{"formula": "Cd3Zn2STe4", "sg": "R3m", "xc": "HISS", "volume of the unit cell (hexagonal axes) [Å³]": 909.6, "number of formula units Z": 3}
{"formula": "Nb4Si3", "sg": "C2/c", "xc": "DFT (r2SCAN)", "cell volume V [Å³]": 448.6, "number of formula units Z": 4}